compound & space group & method & result \\
\hline
Zr4CoGa & P4/mcc & r2SCAN & cell volume (12 atoms) 233.6 Å³ \\
MnPt12Sb3 & No. 123 & r2SCAN & unit cell volume (16 atoms) 260.2 Å³ \\
HfO6Pb2Sn & No. 123 & RPBE & unit-cell volume (10 atoms) 147.2 Å³; volume per atom 14.72 Å³ \\
InPtSn & No. 127 & r2SCAN & cell volume (12 atoms) 246.7 Å³ \\
BiCsPbS3 & No. 11 & r2SCAN+rVV10 & unit-cell volume (Z = 2) 348.6 Å³ \\
AgPtSi2Sr & No. 119 & LDA & cell volume V (Z = 2) 183.1 Å³ \\
Ag2MgZn & No. 123 & PBEsol & cell volume V (4 atoms) 65.09 Å³; volume per atom 16.27 Å³ \\
BiFeLa2O6 & No. 148 & PBEsol & unit cell volume (hexagonal axes, Z = 3) 428.0 Å³ \\
Sn4SiGe5 & Cm & BEEF-vdW & volume of the conventional unit cell (20 atoms) 574.4 Å³ \\
C12H12Br2Cl2AuN2 & No. 2 & r2SCAN+D3(BJ) & conventional cell volume (Z = 1) 379.4 Å³; volume per atom 12.24 Å³ \\
BaO4SnSr & No. 63 & rigid-ion Morse (force field) & unit cell volume 440.1 Å³; number of atoms in the cell 28 \\
LiZrCu2Au2 & Imm2 & r2SCAN & cell volume V (12 atoms) 194.0 Å³ \\
gold (Au) & No. 225 & LDA & unit cell volume 66.23 Å³; number of atoms in the cell 4 \\
AlBiLa2O6 & No. 123 & r2SCAN & unit-cell volume (10 atoms) 141.1 Å³ \\
CdFeS2Sb2 & No. 6 & PBEsol & cell volume (6 atoms) 122.7 Å³ \\
La3N2S & No. 164 & r2SCAN+rVV10+SOC & conventional cell volume (Z = 1) 123.3 Å³; volume per atom 20.54 Å³ \\
GaNaSSe2 & No. 8 & SG4 & volume of the unit cell 231.6 Å³; number of formula units Z 2 \\
Y4CNS2 & P2/m & HSE03 & cell volume V (Z = 1) 145.2 Å³; volume per atom 18.16 Å³ \\
CaCoRuGe2 & I-4m2 & HSE06 & unit cell volume 170.4 Å³; number of formula units Z 2 \\
ZnHgSeTe & R3m & Stillinger-Weber (force field) & cell volume (hexagonal axes) 332.3 Å³; number of formula units Z 3 \\
CoGe2Ni3Si2 & No. 6 & MACE-MPA-0 (machine-learned potential) & unit cell volume (Z = 1) 101.7 Å³ \\
TaW2N3 & P4/mmm & WC & conventional cell volume (Z = 1) 70.74 Å³ \\
matlockite-type barium fluoride bromide & - & r2SCAN & conventional cell volume (6 atoms) 153.0 Å³ \\
ClK3O4 & No. 71 & r2SCAN & unit cell volume 337.6 Å³; number of formula units Z 2 \\